With DFT (r2SCAN), we obtain for AlNiCa2O5 in Ima2 a unit-cell volume (Z = 4) of 412.6 Å³ and a volume per atom of 11.46 Å³.
Calculations on MoNb4Si3 in I4/mcm with DFT (r2SCAN) yield a volume of the conventional unit cell of 499.5 Å³ and a number of atoms in the cell of 32.
With DFT (PBEsol), we obtain for NbTa2V3C6 in P-6 a unit cell volume of 132.7 Å³ and a number of atoms in the cell of 12.
With DFT (r2SCAN), we obtain for AcV3O9 in C2221 a unit cell volume of 890.8 Å³, a number of atoms in the cell of 52 and a volume per atom of 17.13 Å³.
Calculations on TaTi3C2 in R-3m with DFT (r2SCAN) yield a unit-cell volume (hexagonal axes, Z = 6) of 481.3 Å³.
With r2SCAN+U, we obtain for CuCo3O4 in I4/mcm a unit cell volume of 309.4 Å³ and a number of atoms in the cell of 32.
With DFT (r2SCAN), we obtain for NbTaLa2O8 in C2 a cell volume (24 atoms) of 332.3 Å³.
Calculations on Zr2VIr3 in P63/mmc with DFT (r2SCAN) yield a cell volume V of 198.5 Å³ and a number of formula units Z of 2.
Calculations on La3CS2 in C2/m with DFT (r2SCAN) yield a volume of the conventional unit cell (Z = 4) of 582.5 Å³.
With DFT (r2SCAN), we obtain for Fe4ScY in F-43m a unit-cell volume (24 atoms) of 374.6 Å³.
Calculations on Ga2Rh in Fm-3m with DFT (PBEsol) yield a unit cell volume of 198.3 Å³ and a number of formula units Z of 4.
With DFT (r2SCAN), we obtain for Sb3O3Se in R-3 a unit cell volume (hexagonal axes) of 836.6 Å³, a number of formula units Z of 6 and a volume per atom of 19.92 Å³.
Calculations on ZnCu2Ni in P4/mmm with DFT (r2SCAN) yield a cell volume V (4 atoms) of 46.03 Å³.
Calculations on Sn2GaFe3 in P6/mmm with DFT (r2SCAN) yield a volume of the unit cell (Z = 1) of 102.7 Å³.
With DFT (r2SCAN), we obtain for CuPdS2 in C2/m a unit cell volume of 282.1 Å³ and a number of formula units Z of 4.
With DFT (PBEsol), we obtain for Sr2ZrHfO6 in Pmm2 a unit cell volume (10 atoms) of 140.2 Å³.